Computed values

rhombohedral HfTi₈C [R3m, No. 160]; r2SCAN meta-GGA; unit cell volume (hexagonal axes, 30 atoms) 500.7 Å³
hexagonal RbF [P6₃/mmc, No. 194]; SCAN; cell volume V 109.1 Å³; number of formula units Z 2
Li2CdSTe [P3m1]; PET-OMat-S (machine-learned potential); cell volume V 113.9 Å³; number of atoms in the cell 5
tetragonal Zn₂SnS₄ [I-42m, No. 121]; M06-SX; unit-cell volume (14 atoms) 311.7 Å³
rhombohedral InGa₂Se₂ [R3m, No. 160]; PET-OMat-S (machine-learned potential); unit cell volume (hexagonal axes, 15 atoms) 361.0 Å³; volume per atom 24.06 Å³
Mg3Hg2Se5 [I-4m2]; r2SCAN+rVV10; unit cell volume 543.0 Å³; number of atoms in the cell 20; volume per atom 27.15 Å³
orthorhombic Mn₂V₃O₈ [Pca2₁, No. 29]; r2SCAN+U; volume of the unit cell 576.7 Å³; number of formula units Z 4
rhombohedral Cu₃AgO₂ [R-3m, No. 166]; r2SCAN meta-GGA; unit-cell volume (hexagonal axes) 254.0 Å³; number of atoms in the cell 18
KAs4O6I [P6/mmm]; r2SCAN meta-GGA; unit-cell volume 225.0 Å³; number of formula units Z 1
rhombohedral InZr₄N₅ [R-3m, No. 166]; r2SCAN meta-GGA; volume of the conventional unit cell (hexagonal axes) 419.4 Å³; number of atoms in the cell 30
monoclinic CeGaSe₂ [P2₁/m, No. 11]; r2SCAN meta-GGA; conventional cell volume 195.9 Å³; number of atoms in the cell 8
monoclinic double perovskite Pb₂CoTeO₆ [P2₁/c, No. 14]; r2SCAN+U; unit cell volume (20 atoms) 258.6 Å³
CdO [P42/mmc]; DFT (PBE); unit cell volume 66.61 Å³; number of atoms in the cell 4; volume per atom 16.65 Å³
AgHg2GaTe4 [I-42m]; r2SCAN meta-GGA; conventional cell volume 528.8 Å³; number of atoms in the cell 16; volume per atom 33.05 Å³
orthorhombic Ta₅Rh [Cmmm, No. 65]; r2SCAN+D3(BJ)-ATM; volume of the conventional unit cell 204.7 Å³; number of atoms in the cell 12
tetragonal KBa₄P₃O [I4/mcm, No. 140]; SevenNet-0 (machine-learned potential); volume of the unit cell (36 atoms) 1090 Å³
orthorhombic Ti₃Pb [Cmcm, No. 63]; PET-OMat-S (machine-learned potential); cell volume V (Z = 4) 298.6 Å³
monoclinic Cd₃Zn₃STe₅ [Cm, No. 8]; DFT-LDA; unit cell volume (24 atoms) 689.1 Å³
wurtzite MgS [P63mc]; DFT-LDA; unit cell volume (Z = 2) 89.35 Å³
ScAlO3 [R32]; PET-OMAD-S (machine-learned potential); conventional cell volume (hexagonal axes, Z = 6) 301.2 Å³
tetragonal K₅AuO₂Te [P4/mmm, No. 123]; r2SCAN+rVV10; unit-cell volume (Z = 1) 261.5 Å³
triclinic C₁₀H₅IO₃ [P-1, No. 2]; r2SCAN+rVV10; unit-cell volume 427.9 Å³; number of atoms in the cell 38; volume per atom 11.26 Å³
tetragonal Ti₂RuRh [P4/mmm, No. 123]; r2SCAN meta-GGA; cell volume (Z = 1) 58.16 Å³
monoclinic YNbO₄ [P2/c, No. 13]; r2SCAN meta-GGA; volume of the conventional unit cell (12 atoms) 146.7 Å³